Simulation summary

LDA run on Ca3SiF2 (Cmcm) finished: formation energy per atom = -2.26 eV atom⁻¹
r²SCAN run on Bi2DyO4Cl (P4/mmm, No. 123), temperature: 600 K finished: frequency below which phonons contribute 50% of κL = 60 1/cm, frequency below which phonons contribute 90% of κL = 328 1/cm
GGA-PBEsol run on SnLiBr3 (P21/m, No. 11), sheared by +3.38% between the [100] and [010] axes (remark: without LO-TO splitting) finished: highest phonon wavenumber at q = 0 (without LO–TO splitting) = 334 1/cm
r2SCAN+U run on Eu2CoB2O6 (C2/m, No. 12) finished: calculated insulating-spin bandgap = 4.08 eV
r²SCAN run on CoFe2Mn (I4/mmm, No. 139) finished: DOS(EF) = 0.53 per eV per atom
r2SCAN shifted to the HSE06 gap run on LiCa3OsO6 (R-3c) finished: refractive index at 589 nm (E ⊥ c) = 2.22, refractive index along the c axis at 589 nm = 2.29
r²SCAN run on Heusler Ni2MnGe (Fm-3m) (remark: has imaginary modes; without LO-TO splitting) finished: highest phonon wavenumber at q = 0 (without LO–TO splitting) = 252 1/cm
r²SCAN run on Ba2NF (P-3m1, No. 164) finished: cell volume per atom = 22.2 Å^3/atom
r²SCAN run on Al2WO6 (P-31m) finished: bulk/shear modulus ratio = 1.46, speed of sound (longitudinal) = 8.83 km/s, transverse wave speed cT = 5.29 km/s, Debye-averaged speed of sound = 5.85 km/s, TD = 828 K, minimum lattice contribution to the thermal conductivity = 2.4 W m⁻¹ K⁻¹
r2SCAN+rVV10 run on C15H14BrNO4 (P1, No. 1) finished: formation energy per atom = -0.25 eV atom⁻¹
HSE run on Ba2MnNpS5 (Cmc21) finished: calculated energy band gap = 2.20 eV
r2SCAN+U+rVV10 run on NiFr2I5 (I4mm, No. 107) finished: E_hull = 90 meV/atom, D_calc = 5.19 g/cc, spin-orbit-corrected formation energy per atom = -0.900 eV atom⁻¹
r2SCAN+rVV10 run on orthorhombic Ca3SiO(110) on TiO2(110) (P42/mnm) finished: work of separation per unit area = 1.56 J/m^2, shortest distance across the interface = 2.24 Å, dipole-induced potential shift at the interface = -2.18 eV
r²SCAN run on BiInRuO6 (P-31c) finished: modulus of the Ru atomic spin moment with SO coupling = 1.32 μ_B, total spin magnetic moment with spin-orbit coupling = 2.12 μB per formula unit
GGA-PBEsol run on PtHfSi (Imm2, No. 44) finished: bulk modulus B = 198 GPa
r²SCAN run on Mg2Au2Bi (P4/mbm) finished: real permittivity ε′ at 633 nm = -9.5, ε″(633 nm) = 31